{"compound": "Ba2Ag5AsSe5S", "space_group": "Cm", "method": "r2SCAN", "mass density [g cm⁻³]": 6.266, "⟨dNN⟩ [Å]": 2.675, "lattice constant a [Å]": 14.00, "unit cell dimension b [Å]": 4.276, "c [Å]": 11.68, "interaxial angle β in the conventional cell [deg]": 94.41}
{"compound": "MoNTi3", "space_group": "Pm-3m, no. 221", "method": "r2SCAN", "mass density [g cm⁻³]": 6.03, "decomposition energy (negative if stable) [meV per atom]": 131, "cohesive energy [eV per atom]": 5.69, "electronic density of states at the Fermi level N(EF) [per eV per atom]": 0.48}
{"compound": "MnCo2", "space_group": "I4/mmm", "method": "r2SCAN", "mass density [g cm⁻³]": 8.13, "decomposition energy (negative if stable) [meV per atom]": 13, "cohesive energy [eV per atom]": 4.37, "electronic density of states at the Fermi level N(EF) [per eV per atom]": 0.34}
{"compound": "amorphous Sn40In36Si24 oxide", "method": "r2SCAN+rVV10", "remark": "a learned potential made the glass", "ρ [g cm⁻³]": 5.71}
{"compound": "H7Sc4", "space_group": "P-43m, no. 215", "method": "r2SCAN", "mass density [g cm⁻³]": 2.87, "decomposition energy (negative if stable) [meV per atom]": 11, "cohesive energy [eV per atom]": 3.65, "electronic density of states at the Fermi level N(EF) [per eV per atom]": 0.19}
{"compound": "Al3Ni4Si5", "space_group": "P-43m, no. 215", "method": "r2SCAN", "mass density [g cm⁻³]": 4.69, "decomposition energy (negative if stable) [meV per atom]": -7, "cohesive energy [eV per atom]": 4.90, "electronic density of states at the Fermi level N(EF) [per eV per atom]": 0.30}
{"compound": "AsGaO4", "space_group": "P2_1/c, no. 14", "method": "r2SCAN+rVV10", "mass density [g cm⁻³]": 6.13, "cohesive energy [eV per atom]": 4.62, "measured": "AsGaO4 (hexagonal, P3121): density 4.2 g/cm³"}
{"compound": "CuHf2Si3", "space_group": "Pnma, no. 62", "method": "r2SCAN", "mass density [g cm⁻³]": 8.97, "decomposition energy (negative if stable) [meV per atom]": 150, "cohesive energy [eV per atom]": 5.57, "electronic density of states at the Fermi level N(EF) [per eV per atom]": 0.34}
{"compound": "amorphous ZrO2-Al2O3 (molar ratio 89.5:10.5)", "method": "r2SCAN+rVV10", "remark": "a learned potential made the glass", "ρ [g cm⁻³]": 5.134, "E [GPa]": 145.828, "average cation coordination": 6.147, "bond length averaged over all bonds [Å]": 2.086, "energy of formation ΔEf [eV per atom]": -3.581}
{"compound": "amorphous Zr34La31Mg24Hf11 oxynitride with 12% N", "method": "r2SCAN+rVV10", "remark": "a learned potential made the glass", "ρ [g cm⁻³]": 5.829, "E [GPa]": 114.363, "average cation coordination": 5.959, "bond length averaged over all bonds [Å]": 2.240, "energy of formation ΔEf [eV per atom]": -3.280}
{"compound": "B2InNbO6", "space_group": "Pmn2_1, no. 31", "method": "r2SCAN", "mass density [g cm⁻³]": 3.83}
{"compound": "Ca4SSe4Sn", "space_group": "C2/m, no. 12", "method": "r2SCAN", "mass density [g cm⁻³]": 4.01, "decomposition energy (negative if stable) [meV per atom]": 38, "cohesive energy [eV per atom]": 4.41}
{"compound": "Ag2CdS4Sn", "space_group": "I-4, no. 82", "method": "r2SCAN+rVV10", "mass density [g cm⁻³]": 4.93, "decomposition energy (negative if stable) [meV per atom]": 7, "cohesive energy [eV per atom]": 3.37, "measured": "Ag2CdS4Sn (orthorhombic): density 4.9521 g/cm³ (X-ray density)"}
{"compound": "Al5CrTi2", "space_group": "P4/mmm, no. 123", "method": "r2SCAN", "mass density [g cm⁻³]": 3.82, "decomposition energy (negative if stable) [meV per atom]": 35, "cohesive energy [eV per atom]": 4.23, "electronic density of states at the Fermi level N(EF) [per eV per atom]": 0.51}
{"compound": "amorphous Si0.69Al0.31O1.41N0.29", "method": "r2SCAN+rVV10", "remark": "a learned potential made the glass", "ρ [g cm⁻³]": 2.646, "E [GPa]": 116.720, "average cation coordination": 4.095, "bond length averaged over all bonds [Å]": 1.702, "energy of formation ΔEf [eV per atom]": -2.628}
{"compound": "amorphous Si0.76Zr0.24O1.33N0.44", "method": "r2SCAN+rVV10", "remark": "a learned potential made the glass", "ρ [g cm⁻³]": 3.172, "E [GPa]": 104, "average cation coordination": 4.35, "bond length averaged over all bonds [Å]": 1.793, "energy of formation ΔEf [eV per atom]": -2.56}
{"compound": "Co8PtRh", "space_group": "P2_1/m, no. 11", "system": "periodic 2/2 multilayer", "method": "PBEsol", "mass density [g cm⁻³]": 11.30, "⟨dNN⟩ [Å]": 2.451, "lattice constant a [Å]": 5.635, "unit cell dimension b [Å]": 3.559, "c [Å]": 11.27, "interaxial angle β in the conventional cell [deg]": 90.01}
{"compound": "CoGeTm", "space_group": "Pnma, no. 62", "method": "r2SCAN", "mass density [g cm⁻³]": 9.79, "decomposition energy (negative if stable) [meV per atom]": -5, "electronic density of states at the Fermi level N(EF) [per eV per atom]": 0.38}
{"compound": "InO3W", "space_group": "C2/m, no. 12", "method": "r2SCAN", "mass density [g cm⁻³]": 8.13, "decomposition energy (negative if stable) [meV per atom]": 25, "cohesive energy [eV per atom]": 5.64}
{"compound": "amorphous Hf64La36 oxynitride with 28% N", "method": "r2SCAN+rVV10", "remark": "a learned potential made the glass", "ρ [g cm⁻³]": 8.31}
{"compound": "Bi8In3IrO27STa4", "space_group": "P1, no. 1", "method": "HSE06", "mass density [g cm⁻³]": 8.85}
{"compound": "amorphous Se68Ge24Sb8", "method": "a learned potential", "ρ [g cm⁻³]": 4.176, "atomic density [atoms/nm³]": 31.095}
{"compound": "Al5BiMg3Te9", "space_group": "P1, no. 1", "method": "r2SCAN", "mass density [g cm⁻³]": 4.38, "decomposition energy (negative if stable) [meV per atom]": 33, "cohesive energy [eV per atom]": 3.19}
{"compound": "SrMo2O4", "space_group": "P4/mmm", "method": "r2SCAN+rVV10", "mass density [g cm⁻³]": 6.66, "decomposition energy (negative if stable) [meV per atom]": 62, "cohesive energy [eV per atom]": 5.99, "electronic density of states at the Fermi level N(EF) [per eV per atom]": 0.34}
{"compound": "amorphous Mn41Co40B19", "method": "r2SCAN", "remark": "a learned potential made the glass", "ρ [g cm⁻³]": 7.197, "mean coordination": 12.053, "bond length averaged over all bonds [Å]": 2.502, "energy of formation ΔEf [eV per atom]": -0.018}
{"compound": "AlHf2O3", "space_group": "P-1, no. 2", "method": "r2SCAN", "mass density [g cm⁻³]": 8.99, "decomposition energy (negative if stable) [meV per atom]": 111, "cohesive energy [eV per atom]": 7.01, "electronic density of states at the Fermi level N(EF) [per eV per atom]": 0.16}
{"compound": "half-Heusler CoSbTi", "method": "r2SCAN", "mass density [g cm⁻³]": 7.57, "decomposition energy (negative if stable) [meV per atom]": -280, "cohesive energy [eV per atom]": 4.64}
{"compound": "GaNbS5W", "space_group": "P1, no. 1", "method": "r2SCAN+rVV10", "mass density [g cm⁻³]": 5.40, "decomposition energy (negative if stable) [meV per atom]": 38, "cohesive energy [eV per atom]": 5.18}
{"compound": "amorphous Se66Sb34", "method": "r2SCAN+rVV10", "remark": "a learned potential made the glass", "ρ [g cm⁻³]": 5.155, "energy of formation ΔEf [eV per atom]": -0.138}
{"compound": "amorphous Fe65B24Mo11", "method": "r2SCAN", "remark": "a learned potential made the glass", "ρ [g cm⁻³]": 7.646, "mean coordination": 12.16, "bond length averaged over all bonds [Å]": 2.483, "energy of formation ΔEf [eV per atom]": 0.049}
{"compound": "Mo3Nb2O14", "space_group": "P2_1/m, no. 11", "method": "r2SCAN+U", "mass density [g cm⁻³]": 4.36, "decomposition energy (negative if stable) [meV per atom]": 12}
{"compound": "BiInTe2", "space_group": "R-3m", "method": "r2SCAN+rVV10", "mass density [g cm⁻³]": 7.33, "decomposition energy (negative if stable) [meV per atom]": 44, "cohesive energy [eV per atom]": 2.84, "electronic density of states at the Fermi level N(EF) [per eV per atom]": 0.03}